compound & space group & theory & remark & result & measured \\
\hline
Ca2MgSi2O7 & P21/c & r2SCAN & - & distance to the convex hull 20 meV per atom; cohesive energy (E_coh) 6.15 eV/atom; density 3.07 g/cm3 & Ca2MgSi2O7 (melilite, P-421m): density 2.9375 g/cm³ (298 K, X-ray density) \\
orthorhombic Nb2PdPt & #65 & r2SCAN & - & D(E_F) 0.69 per eV per atom & - \\
PbYGaCl6 & P42nm & r2SCAN+rVV10 & - & Pb-site V_zz -4.35 ×10²¹ V/m²; quadrupole asymmetry parameter for lead 0.37; Y-site V_zz 2.05 ×10²¹ V/m²; quadrupole asymmetry parameter for yttrium 0.59; Ga-site V_zz 0.54 ×10²¹ V/m²; quadrupole asymmetry parameter for gallium 0.75 & - \\
rhombohedral BaRhInSn & #160 & r2SCAN & metallic, and in good metals electrons carry most of the heat & electronic thermal conductivity κ_e at 300 K estimated using the Wiedemann-Franz law 14 W m⁻¹ K⁻¹; K/μ 2.34; longitudinal sound velocity 3.57 km s⁻¹; S-wave velocity V_S 1.86 km s⁻¹; average sound velocity 2.09 km s⁻¹; Debye temperature (Θ_D) 203 K; κ_L,min 0.44 W m⁻¹ K⁻¹ & - \\